## ThCr2Si2-type Ni2LaAs2
HSEsol results
lowest zone-center optical phonon frequency (negative if imaginary): 47.67 1/cm

## GaAl2Sb3 [Imm2]
AM05 results
remark: doubtful: it includes the strain energy of another functional's geometry
E_f: -0.1 eV/atom

## NbSe2/1L GaTe junction
r2SCAN+rVV10 results
unrelaxed separation energy per unit area: 0.265 J/m²
vertical separation d_z at the interface: 3.51 Å
WF of the contact: 5.80 eV
vacuum level change (sheet-covered minus bare surface): -0.658 eV

## HfInYTe5 [Pnma]
r2SCAN+rVV10 results
density ρ: 6.34 g/cm3
energy relative to the most stable decomposition products: 56 meV atom⁻¹
cohesive energy (E_coh): 4.24 eV/atom

## SrCaPd2Sn4 [Amm2], (010) surface, ending in SrCaPd2Sn4 over SrCaPd2Sn4
r²SCAN results
E_vac − E_F: 3.8 eV

## Ti2Ca3O7 [I4/mmm]
r²SCAN results
main component V_zz of the EFG tensor at Ti: -0.33 ×10²¹ V/m²
electric field gradient asymmetry η at the titanium nucleus: 0.00
modulus of the titanium nuclear quadrupole coupling e²Qq/h: 1.97 MHz
highest Ti NQR frequency: 0.423 MHz

## GdB2 on InP(001)
r2SCAN with HSE06 band edges results
remark: this method failed its lab check; 4f levels left out
electron injection barrier: 0.13 eV
hole injection barrier: 1.21 eV

## Mg3CaSi4O12 [C2], electrons
HSE06 + spin-orbit coupling results
S (900 K, doping 1e+18 cm⁻³): -537 uV/K
S (900 K, doping 1e+19 cm⁻³): -340 uV/K
S (900 K, doping 1e+20 cm⁻³): -158 uV/K

## Mn2AsTe2 [R-3m]
r2SCAN + spin-orbit coupling results
anisotropy constant K: 0.24 MJ/m³
anisotropy energy E_ani: 0.086 meV per magnetic atom
μ₀H_a: 0.82 T
magnetic hardness parameter: 0.75
theoretical limit of the magnetic energy product (BH)_max: 107 kJ/m³
spin magnetisation: 0.73 T

## Al5Ru6Cr [Cmmm]
r²SCAN results
incompressibility: 235 GPa

## MnCs4As2S8 [P-1], (010) face, terminated by Cs over S, from the bulk band edges
HSE results
surface IP: 4.7 eV

## In12ZnMg6 [R-3]
r²SCAN results
main component V_zz of the EFG tensor at Mg: 0.66 ×10²¹ V/m²
electric field gradient asymmetry η at the magnesium nucleus: 0.16
modulus of the magnesium nuclear quadrupole coupling e²Qq/h: 3.16 MHz
highest Mg NQR frequency: 0.945 MHz
main component V_zz of the EFG tensor at Zn: 2.23 ×10²¹ V/m²
electric field gradient asymmetry η at the zinc nucleus: 0.00